monoclinic CaIn2F8 (space group C2/m), O_F, Wyckoff position 8j (0.14, 0.19, 0.32); hybrid DFT (HSE06) (remark: further charges may be stable); transition level above valence band (+3/+2): 1.13 eV; transition level below conduction band (+3/+2): 5.77 eV; transition level above valence band (+2/+1): 1.30 eV; transition level below conduction band (+2/+1): 5.60 eV; transition level above valence band (+1/0): 2.04 eV; transition level below conduction band (+1/0): 4.86 eV
antifluorite Na2Se, Cl_Se; r2SCAN+rVV10 with HSE06 band edges; transition level above valence band (+1/0): 2.96 eV; transition level below conduction band (+1/0): 0.09 eV
monoclinic CaV2O6 (space group C2/m), Ni_V; r2SCAN with HSE06 band edges; transition level above valence band (+2/+1): 0.72 eV; transition level below conduction band (+2/+1): 3.79 eV; transition level above valence band (+1/0): 1.57 eV; transition level below conduction band (+1/0): 2.94 eV; transition level above valence band (0/-1): 2.82 eV; transition level below conduction band (0/-1): 1.69 eV
LaRhO3 (space group Pnma), Cl on O's site, site 8d at 0.2 0.55 0.7; DD-RSH-CAM (remark: further charges may be stable); transition level above valence band (+1/0): 2.00 eV; transition level below conduction band (+1/0): 0.61 eV
monoclinic DyMoO4Cl (space group C2/m), Mg_Dy; r2SCAN with HSE06 band edges (remark: 4f levels left out); transition level above valence band (+1/0): 0.34 eV; transition level below conduction band (+1/0): 3.46 eV; transition level above valence band (0/-1): 1.13 eV; transition level below conduction band (0/-1): 2.67 eV
monoclinic Sr3B6O11F2 (space group P21), La_Sr, at (0.45, 0.16, 0.95), Wyckoff 2a; r2SCAN with HSE06 band edges; transition level above valence band (+1/0): 5.71 eV; transition level below conduction band (+1/0): 1.53 eV; transition level above valence band (0/-1): 5.92 eV; transition level below conduction band (0/-1): 1.32 eV
trigonal Pb2(BO3)Br (space group P321), F_O; r2SCAN with HSE06 band edges (remark: further charges may be stable); transition level above valence band (+1/-1): 3.36 eV; transition level below conduction band (+1/-1): 0.92 eV
SrAl4O7 (space group C2/c), C on O's site, site 8f at 0.19 0.45 0.1; r2SCAN with HSE06 band edges; transition level above valence band (+4/+3): 1.17 eV; transition level below conduction band (+4/+3): 4.38 eV; transition level above valence band (+3/+2): 1.23 eV; transition level below conduction band (+3/+2): 4.31 eV; transition level above valence band (+2/+1): 2.33 eV; transition level below conduction band (+2/+1): 3.21 eV
orthorhombic Bi4Se3S3 (space group Pmc21), Se_i; hybrid DFT (HSE06); transition level above valence band (+2/0): 0.87 eV; transition level below conduction band (+2/0): 0.81 eV
cubic Sc2O3 (space group Ia-3), N on O's site next to interstitial H; PBE0; transition level above valence band (+3/0): 1.73 eV; transition level above valence band (0/-2): 5.05 eV
trigonal Sr2MgH6 (space group P-3m1), Vac_H; hybrid DFT (HSE06); transition level above valence band (+1/0): 2.58 eV; transition level below conduction band (+1/0): 1.14 eV; transition level above valence band (0/-1): 3.13 eV; transition level below conduction band (0/-1): 0.59 eV
orthorhombic CaAl4S7 (space group Pmn21), Vac_S, at (0.12, 0.31, 0.31) on the 4b Wyckoff position; r2SCAN with HSE06 band edges (remark: further charges may be stable); transition level above valence band (+2/0): 1.66 eV; transition level below conduction band (+2/0): 2.86 eV; transition level above valence band (0/-1): 3.98 eV; transition level below conduction band (0/-1): 0.54 eV; transition level above valence band (-1/-2): 4.04 eV; transition level below conduction band (-1/-2): 0.48 eV
monoclinic ZrO2, F_i–Sc_Zr complex; hybrid DFT (HSE06) (remark: Sc_Zr–F_i(0) can rearrange into a lower defect; the host may rearrange around Sc_Zr–F_i(0); Sc_Zr–F_i can rearrange into a lower defect); transition level above valence band (0/-2): 1.48 eV; transition level below conduction band (0/-2): 3.73 eV
geikielite (MgTiO3) (space group R-3), interstitial O; hybrid DFT (HSE06); transition level above valence band (0/-2): 3.58 eV; transition level below conduction band (0/-2): 1.73 eV
rhombohedral Mg3TeO6 (space group R-3), Vac_Mg; r2SCAN with HSE06 band edges; transition level above valence band (-1/-2): 2.47 eV; transition level below conduction band (-1/-2): 2.63 eV
4H-SiC, Be_Si–B_C complex; hybrid DFT (HSE06) (remark: B_C–Be_Si can rearrange into a lower defect); transition level above valence band (-1/-2): 2.07 eV; transition level below conduction band (-1/-2): 1.07 eV; transition level above valence band (-2/-3): 3.01 eV; transition level below conduction band (-2/-3): 0.13 eV
BaTiO3 (space group Amm2), Tb on Ba's site; r2SCAN with HSE06 band edges (remark: further charges may be stable; By its imaginary polar vibration the perfect crystal would distort at 0 K, and these numbers are for the undistorted form; 4f levels left out); transition level above valence band (+1/0): 3.74 eV; transition level below conduction band (+1/0): 0.00 eV
Rb2Mg5As4 (space group Cmcm), interstitial H; hybrid DFT (HSE06); transition level above valence band (+1/-1): 1.19 eV; transition level below conduction band (+1/-1): 0.91 eV
delafossite AgAlO2 (space group R-3m), Si_Al; DD-RSH-CAM (remark: further charges may be stable); transition level above valence band (+1/0): 3.42 eV; transition level below conduction band (+1/0): 0.07 eV
tetragonal Cd2SeS (space group P-4m2), Li_Cd; hybrid DFT (HSE06) (remark: further charges may be stable); transition level above valence band (+1/-1): 0.22 eV; transition level below conduction band (+1/-1): 1.54 eV
Ca5Ga2As6 (space group Pbam), Se on As's site, site 4h at 0.16 0.1 0.5; hybrid DFT (HSE06) (remark: further charges may be stable); transition level above valence band (+1/-1): 0.61 eV; transition level below conduction band (+1/-1): 0.09 eV
HfZrO4 (space group Cmmm), Fe_Hf; r2SCAN with HSE06 band edges; transition level above valence band (-2/-3): 5.14 eV
monoclinic Sr2Bi2O5 (space group P21/m), Li_Sr, 2e site (0.11, 0.25, 0.15); hybrid DFT (HSE06) (remark: further charges may be stable); transition level above valence band (0/-1): 0.97 eV; transition level below conduction band (0/-1): 2.24 eV
okayamalite (Ca2SiB2O7), Si_B; hybrid DFT (HSE06); transition level above valence band (+1/-1): 5.51 eV; transition level below conduction band (+1/-1): 2.21 eV; transition level above valence band (-1/-3): 6.50 eV; transition level below conduction band (-1/-3): 1.22 eV
monoclinic Zn3O(SO4)2 (space group P21/m), Zn_i; r2SCAN with HSE06 band edges (remark: further charges may be stable); transition level above valence band (+2/0): 3.50 eV; transition level below conduction band (+2/0): 2.12 eV
hexagonal WS2 (space group P-6m2), Nb_W, at (0, 0, 0), Wyckoff 1a; r2SCAN+rVV10 with HSE06 band edges (remark: further charges may be stable); transition level above valence band (0/-1): 0.12 eV; transition level below conduction band (0/-1): 1.56 eV
orthorhombic YScO3 (space group Ibca), Mg_Sc, at (0.25, 0.25, 0.25) on the 8b Wyckoff position; r2SCAN with HSE06 band edges; transition level above valence band (0/-1): 1.01 eV; transition level below conduction band (0/-1): 4.60 eV
diamond cubic Si (space group Fd-3m), Au on Si's site next to Ge on Si's site; DFT (r2SCAN) (remark: at or just beyond a band edge in HSE06); transition level above valence band (+2/+1): -0.14 eV; transition level above valence band (-1/-2): 0.97 eV
monoclinic PtN2S2 (space group C2/m), Vac_S; DD-RSH-CAM; transition level above valence band (-1/-2): 2.80 eV; transition level below conduction band (-1/-2): 0.28 eV
hexagonal La2O3 (space group P-3m1), Si_La–N_O complex; PBE0 (remark: N_O–Si_La(+5) may not be converged); transition level above valence band (+5/+3): 2.10 eV
monoclinic Cu2ZnSiTeS3 (space group Cm), H_i; r2SCAN with HSE06 band edges; transition level above valence band (+1/-1): 0.58 eV; transition level below conduction band (+1/-1): 1.26 eV
trigonal Zn2SeS (space group P3m1), H_i; DD-RSH-CAM; transition level above valence band (+1/-1): 2.17 eV; transition level below conduction band (+1/-1): 1.11 eV